| Formula | Space group | Method | Remark | Total spin moment per formula unit [μB] |
|---|---|---|---|---|
| Co2Pu | Fd-3m | PBEsol+SOC | doubtful | 2.96 |
| L10 NiPt | P4/mmm | LDA | - | 0.74 |